compound	theory	result
orthorhombic ScSi(010) on orthorhombic Bi₂S₃(100)	r²SCAN+rVV10	shortest interatomic distance across the interface 2.47 Å
Fm-3m Pd(111) on P63/mmc InSe(0001)	r²SCAN+rVV10	shortest interatomic distance across the interface 2.44 Å; interface dipole barrier 0.642 eV
TaN(11-20) (P-62m) on cubic BaZrO₃(100)	r²SCAN+rVV10	shortest interatomic distance across the interface 1.85 Å
Fd-3m ZrW2(111) on Pnnm FeAs2(001)	r²SCAN+rVV10	shortest interatomic distance across the interface 2.38 Å; interface dipole barrier -0.98 eV
orthorhombic NiSi(001) on cubic PbS(110)	r²SCAN+rVV10	shortest interatomic distance across the interface 2.14 Å
fcc Au(111) on cubic BeSe(110)	r²SCAN+rVV10	shortest interatomic distance across the interface 2.34 Å; interface dipole barrier 0.228 eV
tetragonal Mo₃B₂(100) on hexagonal YCuO₂(11-22)	r²SCAN+rVV10	shortest interatomic distance across the interface 2.04 Å; interface dipole barrier 0.722 eV
monoclinic TaSb₂(001) on monoclinic GeS₂(001)	r²SCAN+rVV10	shortest interatomic distance across the interface 2.31 Å; interface dipole barrier -1.53 eV
hexagonal AuSn(10-11) on rock-salt MgO(100)	r²SCAN+rVV10	shortest interatomic distance across the interface 2.43 Å
cubic Fe₄N(110) on tetragonal CdZnTe₂(100) [zincblende (110)]	r²SCAN+rVV10	shortest interatomic distance across the interface 2.59 Å; interface dipole barrier -0.413 eV
Fm-3m ScB12(100) on P4/nmm BiOF(001)	r²SCAN+rVV10	shortest interatomic distance across the interface 1.60 Å
cubic HoTl(100) on kesterite Cu₂ZnGeTe₄(001)	r²SCAN+rVV10	shortest interatomic distance across the interface 2.66 Å; interface dipole barrier -1.58 eV
hexagonal MoN(10-10) on cubic ZrOS(100)	r²SCAN+rVV10	shortest interatomic distance across the interface 2.08 Å
fcc Au(100) on tetragonal Cu₂ZnSiTe₄(001)	r²SCAN+rVV10	shortest interatomic distance across the interface 2.63 Å; interface dipole barrier 0.720 eV
P4/mmm BaNb4O6(001) on F-43m CdSe(110)	r²SCAN+rVV10	shortest interatomic distance across the interface 2.26 Å; interface dipole barrier -3.05 eV
rhombohedral SrNiF₆(10-10) on post-perovskite CaPtO₃(010)	r²SCAN+rVV10	shortest interatomic distance across the interface 1.85 Å; interface dipole barrier 5.76 eV
orthorhombic SrSn(010) on orthorhombic Sr₂Nb₂O₇(010)	r²SCAN+rVV10	shortest interatomic distance across the interface 2.40 Å; interface dipole barrier -1.55 eV
Cmcm ScSi(001) on P63mc AlN(10-10)	r²SCAN+rVV10	shortest interatomic distance across the interface 1.80 Å; interface dipole barrier 0.366 eV
TaN(11-20) (P-62m) on tetragonal MnGa(101)	r²SCAN+rVV10	shortest interatomic distance across the interface 1.92 Å
P-6m2 WN(10-10) on P42/mnm SnO2(110)	r²SCAN+rVV10	shortest interatomic distance across the interface 1.96 Å; interface dipole barrier -0.840 eV
tetragonal FePd(001) on rhombohedral LaAlO₃(01-12), fit 3	r²SCAN+rVV10	shortest interatomic distance across the interface 2.03 Å
orthorhombic NiSi(001) on orthorhombic FeP₂(010)	r²SCAN+rVV10	shortest interatomic distance across the interface 2.27 Å; interface dipole barrier -0.61 eV
rhombohedral Pt₃Te₄(0001) on rock-salt MgO(100)	r²SCAN+rVV10	shortest interatomic distance across the interface 3.21 Å; interface dipole barrier 0.529 eV
I4/mmm Gd2BiO2(001) on Cmc21 Gd3GaO6(110)	r²SCAN+rVV10	shortest interatomic distance across the interface 2.35 Å; interface dipole barrier 2.82 eV